Calculated properties

formula; symmetry; theory; volume of the unit cell (Z = 2) [Å³]
YTe2; P4/nmm, no. 129; r2SCAN+rVV10; 174.2